DFT results

rVV10 gives Ag7AsS6 [P213] a volume of the unit cell (Z = 4) of 1202 Å³.

r2SCAN+D4 predicts that UPrTe6 [Amm2] has a unit-cell volume (Z = 2) of 504.6 Å³.

DFT (r2SCAN) gives ZrSnGeSi3N8 [R3m] a unit cell volume (hexagonal axes) of 432.8 Å³ and a number of atoms in the cell of 42.

DFT (LDA) gives GeO2 (germanium oxide) [C2/c] a unit cell volume of 343.4 Å³, a number of atoms in the cell of 24 and a volume per atom of 14.31 Å³.

DFT (PBEsol) predicts that GaInSb2P4 [Amm2] has a unit cell volume of 326.1 Å³ and a number of atoms in the cell of 16.

DFT (PBEsol) gives Mo2Ta2CN [I-4m2] a unit-cell volume of 150.8 Å³, a number of formula units Z of 2 and a volume per atom of 12.56 Å³.

MACE-MPA-0 (machine-learned potential) predicts that In3P2As [Imm2] has a volume of the conventional unit cell (Z = 2) of 330.8 Å³.

hybrid DFT (HSE06) predicts that TlSO2Cl [P21] has a unit-cell volume of 272.8 Å³ and a number of formula units Z of 2.